Calculated properties

We ran MACE-MPA-0 (machine-learned potential) on rock-salt CdTe (space group Fm-3m, No. 225) and found that its cell volume (Z = 4) is 231.9 Å³ and its volume per atom is 28.99 Å³.